We ran r²SCAN on tetragonal gallium orthoniobate (#82) and found that its formation energy is -2.44 eV per atom.

When orthorhombic CoMn₃B₂ (#42) is calculated with r2SCAN-L (remark: doubtful: it includes the strain energy of another functional's geometry), the formation energy is -0.29 eV per atom.

When monoclinic V₆O₁₁F (#6) is calculated with r2SCAN+U, the formation energy is -2.52 eV per atom.

We ran PET-OMat-S (machine-learned potential) on rhombohedral Cd₄SSeTe₂ (#160) and found that its formation energy is -0.52 eV per atom.

When FeCo3Al2 (P4/mmm) is calculated with WC, the formation energy is -0.41 eV per atom.

We ran r²SCAN on hexagonal Ta₄SnC₂As (#187) and found that its formation energy is -0.55 eV per atom.

We ran r²SCAN on tetragonal SmSF (#129) and found that its formation energy is -3.38 eV per atom.

We ran r2SCAN+rVV10 on AuInTe2 (P3m1) and found that its formation energy is -0.21 eV per atom.

We ran r2SCAN+rVV10 on tetragonal La₂YScO (#123) and found that its formation energy is -1.27 eV per atom.

We ran r2SCAN+U+rVV10 on tetragonal SrTe₂ (#140) and found that its formation energy is -1.35 eV per atom.

We ran r²SCAN on tetragonal Ta₂Ir₂Au (#127) and found that its formation energy is -0.47 eV per atom.

When HgCdSeTe (P3m1) is calculated with r²SCAN, the formation energy is -0.41 eV per atom.

We ran r2SCAN+rVV10 on W3O5(PO4)2 (P-1) and found that its formation energy is -2.34 eV per atom.

When orthorhombic Rb₂K₂Sr₃CaSb₄ (#42) is calculated with PET-OMat-S (machine-learned potential), the formation energy is -0.76 eV per atom.

When tetragonal BaSr₂Zn (#139) is calculated with r2SCAN+SOC, the formation energy is -0.09 eV per atom.

We ran LDA on rhombohedral Cd₂Hg₂ZnSe₅ (#160) and found that its formation energy is -0.39 eV per atom.

When monoclinic NpPuO₅ (#15) is calculated with r2SCAN+U, the formation energy is -3.11 eV per atom.

We ran rev-vdW-DF2 on BiS (P-3m1) and found that its formation energy is -0.38 eV per atom.

We ran r²SCAN on hexagonal NdMg₂Cu₉ (#194) and found that its formation energy is -0.16 eV per atom.

When rhombohedral Tl₄Tb₃YS₈ (#166) is calculated with r2SCAN+rVV10, the formation energy is -1.74 eV per atom.

We ran HSE on monoclinic Ni₄IrCu₂ (#12) and found that its formation energy is 0.17 eV per atom.

When CdSnBiSb (R3m) is calculated with r2SCAN+rVV10, the formation energy is 0.09 eV per atom.

We ran r2SCAN+rVV10 on CsHgZn3As3 (Pmm2) and found that its formation energy is -0.27 eV per atom.

When C20H28CuN10O8 (P-1) is calculated with r2SCAN+rVV10, the formation energy is -0.17 eV per atom.